At the r²SCAN+rVV10 level, C10H4O2S4 in P-1, #2 shows a 3p orbital population per S atom (occupied states) of 3.8 and a barycentre of the filled part of the S 3p band referenced to the valence band edge Ev of -3.46 eV.